DFT results

MgCo [P4/nmm]
functional: r2SCAN
total magnetization: 1.8 μB per formula unit

La36W5SbO72 [P-1]
functional: r2SCAN
remark: the magnetic order is undecided
total magnetization: 0.83 μB per formula unit